Simulation summary

SrPtWO6 [P312], temp. 300 K by r²SCAN => intragranular κ_lat along the a axis (grain size 100 nm) 4.0 W/(m K), intragranular κ_lat along the b axis (grain size 100 nm) 4.0 W/(m K), single-grain lattice thermal conductivity κl (c axis, 100 nm grain) 2.1 W/(m K)
IrSb3S6 [P21/m], temp. 300 K by r2SCAN+rVV10 => intragranular κ_lat along the a axis (grain size 100 nm) 0.63 W/(m K), intragranular κ_lat along the b axis (grain size 100 nm) 4.6 W/(m K), single-grain lattice thermal conductivity κl (c axis, 100 nm grain) 0.40 W/(m K)
Hg-1212 (Ba2CaCu2HgO6), temp. 300 K by r²SCAN => intragranular κ_lat along the a axis (grain size 100 nm) 3.3 W/(m K), intragranular κ_lat along the b axis (grain size 100 nm) 3.3 W/(m K), single-grain lattice thermal conductivity κl (c axis, 100 nm grain) 1.2 W/(m K)
SrCaZnSb2 [Cmc21], temp. 600 K by r2SCAN+rVV10 => intragranular κ_lat along the a axis (grain size 100 nm) 1.1 W/(m K), intragranular κ_lat along the b axis (grain size 100 nm) 0.79 W/(m K), single-grain lattice thermal conductivity κl (c axis, 100 nm grain) 0.61 W/(m K)
Y2CSe [R-3m], temp. 600 K by r²SCAN => intragranular κ_lat along the a axis (grain size 100 nm) 3.7 W/(m K), intragranular κ_lat along the b axis (grain size 100 nm) 3.7 W/(m K), single-grain lattice thermal conductivity κl (c axis, 100 nm grain) 3.5 W/(m K)
CaO2 [Immm], temp. 300 K by r²SCAN => intragranular κ_lat along the a axis (grain size 100 nm) 7.0 W/(m K), intragranular κ_lat along the b axis (grain size 100 nm) 7.8 W/(m K), single-grain lattice thermal conductivity κl (c axis, 100 nm grain) 11 W/(m K)
Ag2CuInS4 [I-4], temp. 300 K by r²SCAN (remark: metallic, and in good metals electrons carry most of the heat; the lattice part leaves out scattering by electrons, so may be too high) => intragranular κ_lat along the a axis (grain size 100 nm) 1.7 W/(m K), intragranular κ_lat along the b axis (grain size 100 nm) 1.7 W/(m K), single-grain lattice thermal conductivity κl (c axis, 100 nm grain) 1.6 W/(m K)
Gd2Mo3O12 [C2/c], at 300 K by r²SCAN => intragranular κ_lat along the a axis (grain size 100 nm) 0.91 W/(m K), intragranular κ_lat along the b axis (grain size 100 nm) 1.0 W/(m K), single-grain lattice thermal conductivity κl (c axis, 100 nm grain) 0.89 W/(m K)
Zn2Si2As3P [C2], at 300 K by r²SCAN => intragranular κ_lat along the a axis (grain size 100 nm) 6.0 W/(m K), intragranular κ_lat along the b axis (grain size 100 nm) 6.9 W/(m K), single-grain lattice thermal conductivity κl (c axis, 100 nm grain) 6.7 W/(m K)
LaAl(PO4)2 [P-3], temp. 600 K by r²SCAN => intragranular κ_lat along the a axis (grain size 100 nm) 2.2 W/(m K), intragranular κ_lat along the b axis (grain size 100 nm) 2.2 W/(m K), single-grain lattice thermal conductivity κl (c axis, 100 nm grain) 1.5 W/(m K)
Ca2MgBiN [P4/mmm], temp. 300 K by r²SCAN (remark: metallic, and in good metals electrons carry most of the heat; the lattice part leaves out scattering by electrons, so may be too high) => intragranular κ_lat along the a axis (grain size 100 nm) 3.3 W/(m K), intragranular κ_lat along the b axis (grain size 100 nm) 3.3 W/(m K), single-grain lattice thermal conductivity κl (c axis, 100 nm grain) 4.3 W/(m K)
Cs3Cr2Br9 [P63/mmc], temp. 300 K by r2SCAN+U+rVV10 => intragranular κ_lat along the a axis (grain size 100 nm) 0.43 W/(m K), intragranular κ_lat along the b axis (grain size 100 nm) 0.43 W/(m K), single-grain lattice thermal conductivity κl (c axis, 100 nm grain) 0.41 W/(m K)